Calculated properties

Ag2HgI4 [I-42m, No. 121]
functional: TASK
theoretical difference between the minimum direct gap and the fundamental gap with the TASK functional: 0.00 eV

Cs2RbYF6 [P-1, No. 2]
functional: TASK
theoretical difference between the minimum direct gap and the fundamental gap with the TASK functional: 0.11 eV

CsMgCl3 [P63/mmc, No. 194]
functional: TASK
theoretical difference between the minimum direct gap and the fundamental gap with the TASK functional: 0.00 eV